Calculated properties

## NdAlH$_6$ (#166)
r²SCAN results
net magnetic moment μ: 0.38 μB/atom

## GeSi$_2$Sb (#166)
r²SCAN+D4 results
net magnetic moment μ: 0.00 μB/atom